Simulation summary

Pt2Li5 in Cmmm, No. 65 was studied in r²SCAN+rVV10, where its unit cell volume (14 atoms) equals 194.5 Å³.

Within DFT-PBEsol, CdMgSe2 in P-4m2, No. 115 is found to have a unit cell volume of 108.6 Å³ and a number of formula units Z of 1.

Within SCAN, scheelite SrWO4 in I41/a is found to have a unit cell volume of 346.3 Å³, a number of formula units Z of 4 and a volume per atom of 14.43 Å³.

Ta5Hf7N18 in P3, No. 143 was studied in DFT (r2SCAN), where its unit cell volume equals 364.2 Å³, its number of formula units Z equals 1 and its volume per atom equals 12.14 Å³.

Within DFT-PBEsol, AuRh3 in Pm-3m, No. 221 is found to have a unit cell volume of 57.46 Å³, a number of atoms in the cell of 4 and a volume per atom of 14.37 Å³.

CdS in Cm was studied in hybrid DFT (HSE06), where its unit cell volume (Z = 8) equals 408.8 Å³.

Within hybrid DFT (HSE06), ScNb3C2P2 in P3m1 is found to have a unit cell volume (Z = 1) of 109.9 Å³.

Within DFT (r2SCAN), beta-CuNa2P2O7 is found to have a unit cell volume (Z = 4) of 609.1 Å³.

Within r²SCAN+rVV10, VMnAgSe4 in Imma, No. 74 is found to have a unit cell volume of 605.6 Å³ and a number of formula units Z of 4.

BiSbSe3 in Immm, No. 71 was studied in DFT-PBEsol, where its unit cell volume equals 520.3 Å³ and its number of atoms in the cell equals 20.

Within DFT (r2SCAN), Sn2Al3NiY3 in P-62m, No. 189 is found to have a unit cell volume of 193.4 Å³ and a number of atoms in the cell of 9.

Ga4Si3O12 in I-42d was studied in DFT (r2SCAN), where its unit cell volume (76 atoms) equals 767.6 Å³.